Calculated properties

Ag$_2$ZnSiTe$_4$ (#82) by HSE06+D3 → net moment per formula unit 0.00 μB
AlB$_3$O$_6$ (#14) by r2SCAN+rVV10 → net moment per formula unit 0.00 μB